DFT results

r2SCAN meta-GGA predicts that orthorhombic F$_8$O$_5$Y$_6$ (space group C222, #21) has an Y 4d electron count per atom (filled states) of 1.1, an yttrium 4d band centre (filled states only, valence band top at zero) of -2.94 eV, an O 2p electron count per atom (filled states) of 4.9, an oxygen 2p band centre (filled states only, valence band top at zero) of -1.49 eV, a F 2p electron count per atom (filled states) of 5.6 and a fluorine 2p band centre (filled states only, valence band top at zero) of -3.81 eV. r2SCAN meta-GGA predicts that rhombohedral nickel palladium antimonide (NiPd$_3$Sb$_8$) (space group R$\bar{3}$, #148) has a Sb 5p electron count per atom (filled states) of 3.3 and an occupied Sb 5p band center relative to the Fermi level of -3.08 eV. r2SCAN meta-GGA gives rhombohedral Sr-Pd-Cu-Sn compound SrPd$_4$CuSn$_2$ (space group R$\bar{3}$m, #166) a Sn 5p electron count per atom (filled states) of 2.9 and an occupied Sn 5p band center relative to the Fermi level of -3.41 eV. r2SCAN+U predicts that orthorhombic MnO$_4$Se (space group Cmcm, #63) has a Mn 3d electron count per atom (filled states) of 5.1, a manganese 3d band centre (filled states only, valence band top at zero) of -2.12 eV, a Se 4p electron count per atom (filled states) of 1.4, a selenium 4p band centre (filled states only, valence band top at zero) of -6.72 eV, an O 2p electron count per atom (filled states) of 4.9 and an oxygen 2p band centre (filled states only, valence band top at zero) of -3.67 eV. r2SCAN+rVV10 gives monoclinic rubidium copper chloride (RbCuCl$_4$) (space group C2/c, #15) a Rb 4p electron count per atom (filled states) of 6.0, a rubidium 4p band centre (filled states only, valence band top at zero) of -8.53 eV, a Cu 3d electron count per atom (filled states) of 9.2, a copper 3d band centre (filled states only, valence band top at zero) of -2.75 eV, a Cl 3p electron count per atom (filled states) of 5.5 and a chlorine 3p band centre (filled states only, valence band top at zero) of -1.63 eV. r2SCAN meta-GGA gives HfNiCuAl (space group P63mc) an Al 3p electron count per atom (filled states) of 2.6 and an occupied Al 3p band center relative to the Fermi level of -3.21 eV. r2SCAN+rVV10 predicts that Y4CCl6 (space group Pbam) has an Y 4d electron count per atom (filled states) of 1.7, an occupied Y 4d band center relative to the Fermi level of -3.75 eV, a C 2p electron count per atom (filled states) of 3.4, an occupied C 2p band center relative to the Fermi level of -2.61 eV, a Cl 3p electron count per atom (filled states) of 5.4 and an occupied Cl 3p band center relative to the Fermi level of -5.88 eV. r2SCAN meta-GGA gives Bi2B8O15 (space group P-1) a Bi 6s electron count per atom (filled states) of 1.8, a bismuth 6s band centre (filled states only, valence band top at zero) of -7.84 eV, a Bi 6p electron count per atom (filled states) of 1.3, a bismuth 6p band centre (filled states only, valence band top at zero) of -3.44 eV, a B 2p electron count per atom (filled states) of 1.1 and a boron 2p band centre (filled states only, valence band top at zero) of -5.63 eV.